Simulation summary

Calculations on Cu2AsTe (#187) with hybrid DFT (HSE06) yield a cell volume of 72.87 Å³, a number of atoms in the cell of 4 and a volume per atom of 18.22 Å³.
With DFT (PBEsol), we obtain for ScNiNS (#123) a cell volume of 50.27 Å³, a number of formula units Z of 1 and a volume per atom of 12.57 Å³.
With mBEEF, we obtain for BeZnTe2 (#160) a cell volume (hexagonal axes, Z = 3) of 307.2 Å³.
Calculations on Na2AgMnF8 (#65) with r2SCAN+U yield a cell volume (24 atoms) of 323.3 Å³.
Calculations on Sr12GdBi11Cu12S36 (#6) with DFT (r2SCAN) yield a cell volume (72 atoms) of 1637 Å³.
With DFT (r2SCAN), we obtain for MoNi5Rh6 (#65) a cell volume (Z = 2) of 304.8 Å³.
Calculations on CuNi(OH)6 (#1) with r2SCAN+U+rVV10 yield a cell volume of 94.22 Å³ and a number of atoms in the cell of 14.
With DFT (PBEsol), we obtain for GaIn2BP4 (#6) a cell volume (Z = 1) of 159.3 Å³ and a volume per atom of 19.92 Å³.